{"compound": "orthorhombic ordered Sr0.5Ca0.5Mg0.25Zn0.75", "space_group": "Fmmm", "method": "r2SCAN", "unit cell volume (64 atoms) [Å³]": 1819}
{"compound": "tetragonal Cu2SnGaP4", "space_group": "I-4", "method": "r²SCAN+D3(BJ)", "unit cell volume (16 atoms) [Å³]": 311.8}
{"compound": "AgPd2Se3", "space_group": "P-3m1", "method": "r²SCAN+rVV10", "unit cell volume [Å³]": 240.4, "number of formula units Z": 2, "volume per atom [Å³]": 20.03}
{"compound": "tetragonal CrFePt6", "space_group": "P4/mmm", "method": "PET-OMat-S (machine-learned potential)", "unit cell volume (Z = 1) [Å³]": 119.2, "volume per atom [Å³]": 14.90}
{"compound": "triclinic Y2Se5O13", "space_group": "P-1", "method": "r²SCAN+rVV10", "unit cell volume (Z = 2) [Å³]": 578.0}
{"compound": "tetragonal InAlPSb", "space_group": "P-4m2", "method": "r2SCAN", "unit cell volume [Å³]": 218.4, "number of formula units Z": 2}
{"compound": "monoclinic KCu3Se2", "space_group": "C2/m", "method": "r²SCAN+rVV10", "unit cell volume (Z = 4) [Å³]": 460.1, "volume per atom [Å³]": 19.17}
{"compound": "tetragonal lithium iodate", "method": "r2SCAN", "unit cell volume (40 atoms) [Å³]": 585.6}
{"compound": "triclinic LiCuInAlTe3S", "space_group": "P1", "method": "PET-OMAD-S+D3(BJ) (machine-learned potential)", "unit cell volume [Å³]": 204.6, "number of atoms in the cell": 8}
{"compound": "rhombohedral Ba2AgCu", "space_group": "R3m", "method": "r2SCAN", "unit cell volume (hexagonal axes, Z = 3) [Å³]": 467.9}
{"compound": "Td-tungsten diselenide", "space_group": "Pmn2_1", "method": "rVV10", "unit cell volume [Å³]": 263.4, "number of formula units Z": 4}
{"compound": "orthorhombic CuTaS3", "space_group": "Pnma", "method": "MACE-MPA-0 (machine-learned potential)", "unit cell volume (Z = 4) [Å³]": 412.7}
{"compound": "tetragonal LiPdH", "space_group": "P4/mmm", "method": "r2SCAN", "unit cell volume [Å³]": 29.97, "number of formula units Z": 1}
{"compound": "FeCoSi4", "space_group": "R-3m", "method": "MACE-MPA-0 (machine-learned potential)", "unit cell volume (hexagonal axes) [Å³]": 233.9, "number of formula units Z": 3, "volume per atom [Å³]": 13.00}
{"compound": "rhombohedral CaHfN2", "space_group": "R-3m", "method": "r²SCANh", "unit cell volume (hexagonal axes, Z = 3) [Å³]": 155.6}
{"compound": "trigonal RbCdLaF6", "space_group": "P312", "method": "r2SCAN", "unit cell volume [Å³]": 190.0, "number of formula units Z": 1}
{"compound": "tetragonal WMo3", "space_group": "P4/mmm", "method": "PBE", "unit cell volume [Å³]": 63.49, "number of formula units Z": 1}
{"compound": "hexagonal Ca3CuAl3Si2", "space_group": "P-62m", "method": "r2SCAN", "unit cell volume [Å³]": 178.7, "number of formula units Z": 1, "volume per atom [Å³]": 19.86}
{"compound": "rhombohedral SnSi3", "space_group": "R3m", "method": "r2SCAN", "unit cell volume (hexagonal axes) [Å³]": 565.1, "number of formula units Z": 6, "volume per atom [Å³]": 23.55}
{"compound": "orthorhombic RbSrBi", "space_group": "Pnma", "method": "r2SCAN", "unit cell volume (Z = 4) [Å³]": 530.8}
{"compound": "tetragonal Pb2SnCd2Se5", "space_group": "I4mm", "method": "r2SCAN", "unit cell volume (20 atoms) [Å³]": 535.5}
{"compound": "Ruddlesden–Popper Sr3Ti2O7", "method": "PBEsol", "unit cell volume (24 atoms) [Å³]": 305.3, "volume per atom [Å³]": 12.72}
{"compound": "monoclinic PbTiGe2O7", "space_group": "C2", "method": "HSE06", "unit cell volume (Z = 2) [Å³]": 285.0}
{"compound": "tetragonal Th2Cu2In", "space_group": "P4/mbm", "method": "r2SCAN", "unit cell volume (Z = 2) [Å³]": 227.2}
{"compound": "LiMgBi", "space_group": "P4/nmm", "method": "PET-OMat-S (machine-learned potential)", "unit cell volume (Z = 2) [Å³]": 140.9}
{"compound": "CsCl-type CoTi", "method": "PBE", "unit cell volume [Å³]": 26.61, "number of formula units Z": 1}
{"compound": "orthorhombic TaV2B4", "space_group": "Immm", "method": "PBE", "unit cell volume [Å³]": 128.7, "number of atoms in the cell": 14}
{"compound": "tetragonal ZrSnO4", "space_group": "I4_1/a", "method": "r2SCAN", "unit cell volume (Z = 4) [Å³]": 275.0}
{"compound": "hexagonal CrMoCN", "space_group": "P-6m2", "method": "PET-MAD-S 1.6 (machine-learned potential)", "unit cell volume (8 atoms) [Å³]": 74.20, "volume per atom [Å³]": 9.276}
{"compound": "Ag2CO3", "space_group": "P21/m", "method": "WC", "unit cell volume [Å³]": 145.2, "number of atoms in the cell": 12}
{"compound": "A15 V3Ge", "space_group": "Pm-3n", "method": "rVV10", "unit cell volume [Å³]": 110.0, "number of atoms in the cell": 8}
{"compound": "Mg2SiO4", "space_group": "I-42d", "method": "rigid-ion Morse (force field)", "unit cell volume [Å³]": 325.1, "number of formula units Z": 4}